We ran r²SCAN on EuF8Sb in P21/m, No. 11 and found that its site moments (Eu) is 5.88 μB.
When Be2MgS3 in Cc, No. 9 is calculated with r²SCAN, the electronic permittivity is 4.55, the ionic permittivity is 2.79, the refractive index is 2.13, the birefringence is 0.006, the reflectance below the gap is 0.131 and the electronic polarisability is 13.1 Å³ per formula unit.
We ran r²SCAN on GaMg2PdZn in P21/m, No. 11 and found that its absorption of a small sphere in water (400 to 700 nm) is 14 μm²/μm³ and its absorption of a small sphere in water (700 to 1350 nm) is 3.4 μm²/μm³.
We ran r2SCAN+rVV10 on LaSnSb2 in P4/nmm and found that its states at Fermi level with spin-orbit coupling is 0.52 per eV per atom.
We ran r2SCAN+U on CrF6FrZn in Imma, No. 74 and found that its mean electron mass is 2.70 electron masses.
We ran r²SCAN on La2FeIr3P4 in P-4m2 and found that its plasma frequency is 2.49 eV, its rms Fermi velocity is 3.00 ×10⁵ m/s, its resistivity times mean free path is 27.2 ×10⁻¹⁶ Ω m², its lowest plasma frequency is 1.48 eV, its highest plasma frequency is 2.86 eV and its resistivity times mean free path along best axis is 22.0 ×10⁻¹⁶ Ω m².
We ran r2SCAN with HSE06 band edges on substitutional nitrogen on the oxygen site in Ba2MgO7Si2 in C2/c, No. 15 (4e site, x = 0, y = 0.33, z = 0.25, in the growth limit that most favours the defect) and found that its formation energy with Fermi level in mid gap is 1.34 eV.
When ZnAu2I4 in I-42m is calculated with r2SCAN+rVV10, the quadrupole coupling size (I) is 463 MHz and the highest NQR line (I) is 137 MHz.